DFT results

formula & space group & system & theory & remark & result & experimental value \\
\hline
(Co0.75Rh0.25)2MnAl & Fm-3m & random mixed crystal & r2SCAN & - & avg. NN spacing (Co–Mn) 2.48 Å; avg. NN spacing (Co–Al) 2.49 Å; avg. NN spacing (Rh–Mn) 2.55 Å; avg. NN spacing (Rh–Al) 2.53 Å & - \\
Sr(OH)2 (strontium dihydroxide) & Pnma & - & r²SCAN+D4 & - & heat of formation -2.00 eV/atom & formation enthalpy = -959.4 kJ/mol (298 K) \\
Ti-Cu-Zn compound TiCuZn & P-6m2 & - & r2SCAN & - & single-crystal elastic constant C11 259 GPa; single-crystal elastic constant C12 85.3 GPa; single-crystal elastic constant C13 77.8 GPa; single-crystal elastic constant C33 179 GPa; single-crystal elastic constant C44 20.8 GPa & - \\
strontium copper ruthenium oxide SrCuRuO6 & C2 & - & r2SCAN & - & G-modulus 30.9 GPa; modulus of elasticity 82.7 GPa; Poisson ratio 0.34; volumetric mass density 4.81 g/cm^3; modulus of hydrostatic compression 81.8 GPa; universal anisotropic index 1.1 & - \\
Sc-Zr-Zn compound Sc2ZrZn5 & I4/mmm & - & r2SCAN & - & Curie transition temperature 65 K; T_MFA 84 K; Curie–Weiss temperature 84 K; magnon band width 331 meV & - \\
BaCaMgAsP & Cmc21 & - & r²SCAN+rVV10 and r²SCAN & signs depend on the cell's orientation & piezoelectric constant e15 0.06 C m⁻²; piezoelectric constant e24 0.24 C m⁻²; piezoelectric constant e31 -0.13 C m⁻²; piezoelectric constant e32 0.65 C m⁻²; piezoelectric constant e33 -0.74 C m⁻² & - \\
Ba3Tb2P4S16 & Pbcn & - & PBE & 4f levels left out & theoretical min. direct gap 2.37 eV & - \\
magnesium tungsten nitride Mg3WN4 & Pmn21 & - & a photovoltaic cell's simulation (drift-diffusion, with HSE06's gap and AMSET on r²SCAN's bands) & - & power conversion efficiency under 405 nm laser illumination 0.00 % & - \\